DFT results

Compound & Symmetry & Case & Method & Result \\
\hline
CuVO(SeO3)2 & P21/c & - & r2SCAN+U+rVV10 & calculated direct band gap 1.16 eV \\
Pd$_{6}$Zn$_{2}$As & P4$_{2}$/mnm, no. 136 & - & DFT (r2SCAN) & As NQCC (absolute value) 27.0 MHz; position of the highest-frequency peak in the arsenic NQR spectrum 14.5 MHz \\
Ag$_{2}$ZnSiTe$_{4}$ & I$\bar{4}$, no. 82 & antisite Zn on the Si sublattice, in the growth that favours it most & r2SCAN+rVV10 with HSE06 band edges & ΔE$_{f}$(q = 0) with the Fermi energy at the VBM 1.59 eV; ΔE$_{f}$(q = -1) with the Fermi energy at the VBM 1.67 eV; ΔE$_{f}$(q = -2) with the Fermi energy at the VBM 2.09 eV \\
Ca$_{5}$Rh$_{2}$ & C2/c, no. 15 & - & DFT (r2SCAN) & worst-axis resistivity scaling figure of merit ρ$_{0}$ × λ 39.6 ×10⁻¹⁶ Ω m² \\